Simulation summary

Sr2Ga2S5 [Pbca, orthorhombic], (0 0 1) facet, top layer S, then Sr / r²SCAN / outer atoms move out from slab middle (S): -0.08 Å
Sc4Mg3Pt [P4/mmm, tetragonal] / r²SCAN / interband ε2 (0.5 eV): 66 / interband ε2 (0.75 eV): 34 / interband ε2 (1 eV): 24 / interband ε2 (1.25 eV): 20 / interband ε2 (1.5 eV): 18 / interband ε2 (2 eV): 13